DFT results

[PET-MAD-S 1.6 (machine-learned potential)] Rb₂Li₃I₅ (C2/m): unit cell volume = 725.7 Å³, number of formula units Z = 2
[MACE-MPA-0+D3(BJ) (machine-learned potential)] LiH₃NCl (P2₁): conventional cell volume = 141.4 Å³, number of atoms in the cell = 12
[DFT (r2SCAN)] La₂ZrNi₉ (R3̄m): unit cell volume (hexagonal axes) = 515.2 Å³, number of atoms in the cell = 36
[DFT-PBEsol] Co₄Ni₄Ge₃Si₅ (Pm): unit cell volume = 192.9 Å³, number of formula units Z = 1
[PET-MAD-S 1.6 (machine-learned potential)] Ca3AsBr3 (Pm-3m): unit cell volume = 208.0 Å³, number of formula units Z = 1
[DFT (r2SCAN)] Ta2Mo8Ge3Si3 (C2): unit cell volume = 478.4 Å³, number of formula units Z = 2
[RPBE+D3] B1 LiCl: conventional cell volume = 137.1 Å³, number of formula units Z = 4
[WC] Na2O (Fd-3m): volume of the unit cell = 974.9 Å³, number of atoms in the cell = 24
[DFT (LDA)] LiTiTe₂ (P3̄m1): unit cell volume = 86.33 Å³, number of atoms in the cell = 4
[DFT-PBEsol] ordered ZnTe₀.₅Se₀.₅ (C2): cell volume (8 atoms) = 200.9 Å³
[rev-vdW-DF2] SrSeO₃ (P2₁/m): conventional cell volume (10 atoms) = 153.6 Å³
[DFT-PBE] ZrNbCu₂ (Amm2): unit cell volume = 131.1 Å³, number of formula units Z = 2
[DFT-PBE] Rh₂VGa (Fm3̄m): volume of the unit cell (Z = 4) = 223.8 Å³
[RPBE] CoCu (Pmmn): unit cell volume = 47.16 Å³, number of formula units Z = 2, volume per atom = 11.79 Å³
[DFT (r2SCAN)] K2Ba2SbBi (P4mm): unit-cell volume (Z = 1) = 303.3 Å³
[DFT (r2SCAN)] LaPt3Au2 (R3m): cell volume (hexagonal axes, Z = 3) = 341.3 Å³, volume per atom = 18.96 Å³
[DFT (LDA)] GaAlB₂P₄ (Imm2): volume of the conventional unit cell (16 atoms) = 302.8 Å³, volume per atom = 18.92 Å³
[hybrid DFT (HSE06)] Mn₅O₈ (C2/m): cell volume = 270.9 Å³, number of atoms in the cell = 26
[DFT (r2SCAN)] Fe₆Co₅Ni (Cmmm): cell volume V = 274.7 Å³, number of atoms in the cell = 24, volume per atom = 11.45 Å³
[r2SCAN+rVV10] Na₂Sn₂Te₃ (I2₁3): cell volume (Z = 4) = 842.2 Å³
[r2SCAN+rVV10] WS₂ (P6̄2c): volume of the unit cell = 793.0 Å³, number of formula units Z = 14
[DFT-PBEsol] CdZrNi₂ (P4/mmm): cell volume = 61.39 Å³, number of formula units Z = 1
[DFT-PBEsol] antiperovskite La₃AlN: unit cell volume (5 atoms) = 127.1 Å³
[DFT-PBEsol] Nb₂NiSi₂ (C2/m): volume of the conventional unit cell = 139.7 Å³, number of atoms in the cell = 10